formula  space group  system  theory  remark  formation energy [eV]
CdIn2SeTe3  P1  neutral missing In atom (site 1 of 2), 35-atom supercell, referenced to the pure elements  optB88-vdW  doubtful: it includes the strain energy of another functional's geometry  2.67
K2SiH6  Fm-3m  neutral F interstitial, 36-atom supercell, referenced to the pure elements  BLYP  -  -3.45
TiV2WSi8  P2  neutral missing vanadium atom (10-fold site), 36-atom supercell, referenced to the pure elements  r2SCAN+SOC  -  3.28
Ti5NbC3N3  P3m1  neutral antisite Ti on the Nb sublattice, 48-atom supercell, referenced to the pure elements  hybrid DFT (HSE06)  doubtful: it includes the strain energy of another functional's geometry  -1.16
antiperovskite La3InN  -  neutral missing In atom, 40-atom supercell, referenced to the pure elements  DFT (PBEsol)  doubtful  3.30
YIrGe2  Immm  neutral missing Ir atom, iridium chemical potential at its upper limit  DFT (r2SCAN)  -  2.53
Ca2Pt3NiGe4  P-4m2  neutral Ni-on-Pt antisite (5-fold site), 30-atom cell, from the pure elements  SevenNet-0 (machine-learned potential)  -  0.59
Ba2NbN3  C2/c  neutral missing N atom (site 4 of 4), 24-atom supercell, referenced to the pure elements  hybrid DFT (HSE06)  doubtful: it includes the strain energy of another functional's geometry  3.36
Ag4(SO4)Te  P213  neutral O vacancy, site 4a at 0.28 0.28 0.28, O-rich  DFT (r2SCAN)  -  2.50
La2Zn6Ge3  P-62m  neutral missing La atom, lanthanum chemical potential at its upper limit  DFT (r2SCAN)  -  3.62
Hf7ZrN8  P-1  neutral missing Hf atom (site 1 of 4), 32-atom supercell, referenced to the pure elements  hybrid DFT (HSE06)  doubtful: it includes the strain energy of another functional's geometry  1.56
InCr3VTe8  R3m  neutral missing Te atom (next to 3 Cr), 26-atom supercell, referenced to the pure elements  r2SCAN+rVV10  doubtful: it includes the strain energy of another functional's geometry  1.92
LaNiSn  Pnma  neutral Sn vacancy, Sn-rich  DFT (r2SCAN)  -  2.43
MgAgSe2O6  C2/m  neutral native O interstitial, 30-atom supercell, referenced to the pure elements  SevenNet-0 (machine-learned potential)  -  -0.16